Calculated properties

Calculations on a vanadium-on-Ta substitution in monoclinic RbTaO3 (site 4i at 0.26 0 0.7) with r²SCAN with HSE06 band edges (remark: further charges may be stable) yield an ε(+3/+1) − Ev of 0.91 eV, an Ec − ε(+3/+1) of 4.22 eV, an ε(+1/0) − Ev of 1.01 eV, an Ec − ε(+1/0) of 4.12 eV, an ε(0/-1) − Ev of 3.10 eV and an Ec − ε(0/-1) of 2.03 eV.

Calculations on Hf2IrGe (P21/m, No. 11) with r2SCAN yield an average QTAIM atomic volume of Hf of 14.0 Å^3, an average QTAIM atomic volume of Ir of 25.6 Å^3 and an average QTAIM atomic volume of Ge of 21.5 Å^3.